{"formula": "NbIrZn", "sg": "Cmcm", "xc": "DFT-r2SCAN", "average volume per atom [Å3/atom]": 15.7}
{"formula": "Rb2NbCl6", "sg": "Fm-3m", "case": "(111) facet, film thickness 23.0 Å", "xc": "rMS-RPBEl", "DOS near E_F (about ±0.2 eV) [states/eV per atom]": 1.266}